Calculated properties

| Compound | Symmetry | Case | Method | Density of states within about 0.4 eV of the Fermi level [states/eV per atom] |
|---|---|---|---|---|
| tetragonal Ga₂Cu₂Ni₂TiHf | P4̄m2 | neutral hafnium-on-copper antisite, periodic cell with 32 atoms | r²SCAN+rVV10+SOC | 0.415 |
| tetragonal AgMgBaGe₂ | I4̄m2 | substitutional tin on the germanium site, site fraction 1/10 | HISS | 0.234 |
| La3Bi6SbAs2 | C2/m | - | HISS+SOC | 0.500 |
| Hf3TiSe8 | P2/m | As substituting for Se (site 3 of 4), 12.5% As | HSEsol | 0.180 |